Simulation summary

[r2SCAN+rVV10] non-crystalline Ga7Ge35Se58 (at.%) (remark: a learned potential made the glass): dens. = 4.54 g cm⁻³
[PET-OMAD-S (machine-learned potential)] Ge2Si3C3 (Pm, No. 6), Ga_Ge defect (site 2 of 2), 1/8 substitution: substitution energy = -0.86 eV
[r2SCAN+rVV10] PtGeS4 (C2/m, No. 12): lattice vibrational free energy at 50 K = 46 meV per atom, lattice vibrational free energy at 100 K = 44 meV per atom, lattice vibrational free energy at 200 K = 32 meV per atom, lattice vibrational free energy at 298 K = 11 meV per atom, lattice vibrational free energy at 600 K = -95 meV per atom, lattice vibrational free energy at 1000 K = -293 meV per atom
[r²SCAN] Sc2ZnIn5 (Amm2): single-crystal elastic constant C44 = 23.6 GPa, single-crystal elastic constant C55 = 33.5 GPa, single-crystal elastic constant C66 = 33.5 GPa
[r²SCAN] CrB2 (P63/mmc): n(Cr 3d) per atom summed over filled states = 5.1, centroid of the occupied Cr 3d PDOS (EF = 0) = -2.86 eV, n(B 2p) per atom summed over filled states = 2.5, centroid of the occupied B 2p PDOS (EF = 0) = -5.61 eV
[r²SCAN] Pb3Sn2Se2Te3 (C2/m), (100) surface, 12.7 Å film: mean nearest-neighbour distance = 2.944 Å, film thickness (nucleus to nucleus) = 12.20 Å, closest atom–atom distance = 2.829 Å
[DD-RSH-CAM] NaZnP (P4/nmm), Fe on Zn's site: donor level (+1/0) above Ev = 0.14 eV, donor level (+1/0) below Ec = 2.01 eV
[r²SCAN] Cu2ZnGaTe4 (I-42m), Fe substituting for Zn, 1 in 4: substitution energy = 1.05 eV
[r2SCAN+U] K2CoSi4O10 (P-1, No. 2): magnetization = 0.14 T
[r²SCAN] Zr3Ru2Si4 (C2/m, No. 12): intraband plasma frequency = 3.03 eV, rms Fermi velocity ⟨v_F²⟩^(1/2) = 3.70 ×10⁵ m/s, interconnect figure of merit ρλ = 21.2 ×10⁻¹⁶ Ω m², lowest free-carrier plasma energy = 2.06 eV, Drude plasma energy (maximum over directions) = 3.62 eV, ρλ product along the best axis = 16.0 ×10⁻¹⁶ Ω m²
[r²SCAN] TlAsO4 (Cmcm, No. 63): energy separation between the two highest valence bands = 0.00 eV
[r2SCAN+rVV10] K2MnS2 (Ibam, No. 72): average on-site IFC (K) = 35 N/m, average on-site IFC (Mn) = 123 N/m, average on-site IFC (S) = 91 N/m
[r2SCAN with HSE06 band edges] Be2SnGeP4 (I-4, No. 82), V_Ge defect (remark: further charges may be stable): donor level (+1/0) above Ev = 0.25 eV, donor level (+1/0) below Ec = 1.38 eV
[r²SCAN] LaAu4In (F-43m, No. 216): ε2^inter(0.5 eV) = 9.7, ε2^inter(0.75 eV) = 117, ε2^inter(1 eV) = 75, ε2^inter(1.25 eV) = 53, ε2^inter(1.5 eV) = 53, ε2^inter(2 eV) = 19
[LDA] Ti2NbMoSi4 (Pmmm, No. 47): V/N = 14.2 Å3/atom
[r²SCAN] La3Ge4Si2 (C2/m, No. 12): reflectance at 450 nm = 51 %, reflectance at 550 nm = 63 %, reflectance at 633 nm = 65 %, reflectance at 650 nm = 66 %